Simulation summary

When Y6Ni2N (P21/c) is calculated with r2SCAN meta-GGA, the electronic density of states at the Fermi level N(E$_F$) is 0.98 per eV per atom.
When CuMg$_2$(PO$_4$)$_2$ (P$\bar{1}$) is calculated with r²SCAN+U, the magnitude of C$_Q$(Mg) is 5.42 MHz, the highest zero-field quadrupole resonance frequency of the Mg nuclei is 1.61 MHz, the zz component of the P electric-field-gradient tensor in its principal axis system is -2.14 ×10²¹ V/m² and the EFG asymmetry parameter η at the P site is 0.39.
When Li$_7$Ni$_2$ (P$\bar{3}$1m) is calculated with DFT-LDA, the near-Fermi-level density of states (DOS, window half-width ≈ 0.2 eV) is 0.614 states/eV per atom, the G$_H$ is 10.00 GPa, the Hill-averaged Young's modulus is 27.67 GPa, the second-order elastic constant C$_{11}$ is 60.23 GPa, the second-order elastic constant C$_{12}$ is 38.53 GPa and the second-order elastic constant C$_{13}$ is 19.47 GPa.
When Mg3PdO2(BO3)2 (C2/m) is calculated with r2SCAN meta-GGA, the average self-force constant of Mg is 169 N/m, the average self-force constant of Pd is 632 N/m, the average self-force constant of B is 619 N/m and the average self-force constant of O is 321 N/m.
When Y6Ir5 (Immm) is calculated with r2SCAN meta-GGA, the colour parameter L* is 73, the CIELAB a* is 8, the CIELAB b* is 9 and the CIE 1976 a,b chroma is 12.
We ran r2SCAN meta-GGA on Mn$_3$Pd$_2$Pt$_3$ (Cmmm) and found that its electronic density of states at the Fermi level N(E$_F$) is 0.46 per eV per atom.
When O_Cl in orthorhombic CdSnSCl2 (Cmcm) (1/12 substitution) is calculated with mBEEF (remark: doubtful: it includes the strain energy of another functional's geometry), the substitution energy E$_{sub}$ is 0.79 eV.
We ran r²SCAN+rVV10 on C$_{16}$H$_{12}$N$_2$O$_4$S (P$\bar{1}$) and found that its effective mass m$_n$* for electrons 14° away from [1$\bar{1}$1] is 1.4 m0, its effective mass m$_n$* for electrons 10° away from [011] is 2.5 m0 and its effective mass of conduction electrons along a direction inclined 26° to the reciprocal lattice vector a* is 3.8 m0.
When AgInW2O8 (P2/c) is calculated with r2SCAN meta-GGA (remark: without LO-TO splitting), the highest Γ-point phonon frequency is 947 cm-1.
We ran r2SCAN meta-GGA on Zr8C3N2 (C2/m) and found that its electronic density of states at the Fermi level N(E$_F$) is 0.36 per eV per atom.
We ran HSE06 hybrid DFT on CoMn$_2$Ni (P4/mmm) (in the unit cell of CoPt$_2$Ni) (remark: without LO-TO splitting) and found that its highest Γ-point phonon frequency is 276 cm-1.
We ran r2SCAN meta-GGA on MgRu$_3$Si$_2$ (P4/mmm) and found that its partial DOS of Ru 4d states at E$_F$ per eV and Ru atom is 1.14 and its partial DOS of Si 3p states at E$_F$ per eV and Si atom is 0.13.
When Sc$_3$Rh$_2$PdGa$_3$ (P$\bar{6}$2m) is calculated with r2SCAN meta-GGA, the partial DOS of Sc 3d states at E$_F$ per eV and Sc atom is 0.65, the partial DOS of Rh 4d states at E$_F$ per eV and Rh atom is 0.39, the partial DOS of Pd 4d states at E$_F$ per eV and Pd atom is 0.20, the partial DOS of Ga 4s states at E$_F$ per eV and Ga atom is 0.033 and the partial DOS of Ga 4p states at E$_F$ per eV and Ga atom is 0.66.
When NaYCl4 (P-1) is calculated with r²SCAN+rVV10, the magnetic moment per atom is 0.00 μ_B/atom.
We ran HSE06 hybrid DFT on VHfTaC$_3$ (Imm2) and found that its theoretical energy gap is 0.00 eV.
We ran DFT (PBEsol) on ordered Mg$_{0.2}$Cd$_{0.8}$Te (I$\bar{4}$m2) and found that its lowest optical-branch frequency at the BZ center (negative for an imaginary mode) is 28.54 cm-1.
We ran r²SCAN+U on Mg$_2$ZnMnO$_4$ (I$\bar{4}$2m) (600 K) and found that its 100 × F$_{cubic}$/F$_{harmonic}$ at classical thermal displacements is 28, its four-phonon percentage of the total scattering rate of heat-carrying phonons is 14 and its percent of lattice heat conduction due to interband phonon tunneling is 3.
When LaNi (Cmcm) is calculated with r2SCAN meta-GGA (remark: without LO-TO splitting), the highest Γ-point phonon frequency is 122 cm-1.
When LaCuMgTe3 (P21/m) is calculated with r²SCAN+rVV10, the convex hull distance ΔE$_{hull}$ is 29 meV per atom, the crystal binding energy relative to isolated atoms is 4.08 eV per atom, the density ρ is 6.04 g/cm3 and the SOC-corrected formation energy is -1.127 eV per atom.
When Ca$_4$TiN$_4$ (P$\bar{1}$) (600 K) is calculated with r2SCAN meta-GGA, the a-axis lattice thermal conductivity of a single 100 nm grain is 2.4 W/m·K, the lattice thermal conductivity along the b axis within a single 100 nm grain is 2.2 W/m·K and the κ$_L$ along c in a single 100 nm grain is 2.3 W/m·K.
When orthorhombic BaNb$_2$O$_6$ (010) on a cubic Bi$_2$Sn$_2$O$_7$ (110) substrate is calculated with r²SCAN+rVV10, the work of separation is 1.09 J m⁻², the closest atomic contact across the interface is 2.02 Å and the interfacial dipole energy is -0.27 eV.
When MnFe$_2$Ge$_3$ (Cmmm) is calculated with HSE06 hybrid DFT (remark: doubtful), the lowest optical-branch frequency at the BZ center (negative for an imaginary mode) is 102.4 cm-1.
We ran r2SCAN meta-GGA on melt-quenched amorphous Ge–As–Se (19 at.% Ge, 40 at.% As and 41 at.% Se) (remark: a learned potential made the glass) and found that its ε(0) is 11.644.
We ran r²SCAN+rVV10 on C$_{16}$H$_{12}$BrNO$_2$ (P$\bar{1}$) and found that its m$_h$* (13° from b) is 7.4 m0 and its hole effective mass at 13° from the normal to the ab plane is 28 m0.
We ran r²SCAN+D3(BJ) on ScTaS$_4$ (P2/m) and found that its volume is 21.1 Å^3/atom.
When Hf2WAl3 (R-3m) is calculated with DFT (PBEsol), the near-Fermi-level density of states (DOS, window half-width ≈ 0.4 eV) is 0.631 states/eV per atom, the G$_H$ is 98.30 GPa, the Hill-averaged Young's modulus is 242.4 GPa, the second-order elastic constant C$_{11}$ is 268.8 GPa, the second-order elastic constant C$_{12}$ is 85.50 GPa and the second-order elastic constant C$_{13}$ is 91.57 GPa.
When O-site N in topaz-type Al$_2$GeO$_4$F$_2$ (direct coordinates 0.25 0.25 0.96, Wyckoff symbol 4c) is calculated with r²SCAN with HSE06 band edges (remark: further charges may be stable), the luminescence band width at 300 K for capture of a hole by the defect with charge -1 is 0.79 eV.
When CaAu$_5$Al (I$\bar{4}$m2) is calculated with r2SCAN meta-GGA, the average QTAIM atomic volume of Ca is 13.1 Å^3, the average QTAIM atomic volume of Au is 22.1 Å^3 and the average QTAIM atomic volume of Al is 8.5 Å^3.
We ran r2SCAN meta-GGA on ScZr$_3$Sb$_2$ (I4mm) and found that its interband part of Im ε(ω) at a photon energy of 0.5 eV is 40, its interband part of Im ε(ω) at a photon energy of 0.75 eV is 33, its interband part of Im ε(ω) at a photon energy of 1 eV is 31, its interband part of Im ε(ω) at a photon energy of 1.25 eV is 27, its interband part of Im ε(ω) at a photon energy of 1.5 eV is 23 and its interband part of Im ε(ω) at a photon energy of 2 eV is 16.
When Sc3SbTe2 (P-3m1) is calculated with DFT (PBEsol), the resistivity of a square wire of width 8 nm at 300 K is 56.8 μΩ cm.
We ran r²SCAN+rVV10 with HSE06 band edges on a film of cubic CsPbBr$_3$ (100) on cubic PbS (100) and found that its valence band offset of CsPbBr$_3$ with respect to PbS is -0.0532 eV and its conduction band offset of CsPbBr$_3$ with respect to PbS is 0.526 eV.
When Ba$_3$Ca$_2$Ag$_3$ (Cmcm) is calculated with r2SCAN meta-GGA, the 44 component of the elastic stiffness tensor in Voigt notation is 7.1 GPa, the 55 component of the elastic stiffness tensor in Voigt notation is 14.7 GPa and the 66 component of the elastic stiffness tensor in Voigt notation is 11.7 GPa.